First-principles data

Formula & Space group & Case & Functional & Result \\
\hline
Ca2Sn2Se5 & Cmc21 & - & r2SCAN+rVV10 & electron mass (along a) 0.16 m_e; electron mass (along c) 0.21 m_e; electron mass (along b) 0.27 m_e \\
Co$_{3}$Hf$_{2}$Mg & P4/mmm, tetragonal & - & r2SCAN + SOC & orbital moments (spins along a, Hf) -0.006 μB \\
Ti$_{2}$Ge$_{3}$Si & C222$_{1}$, orthorhombic & Ge–Si exchange defect, charge: 0 & DFT-r2SCAN & energy to exchange two nearby atoms -0.03 eV \\
Cu$_{2}$LuLi$_{2}$Te$_{4}$ & P$\bar{3}$m1, trigonal & - & optB86b-vdW & density 6.43 g/cm³; energy above competing phases 28 meV/atom; states at Fermi level 0.37 per eV per atom \\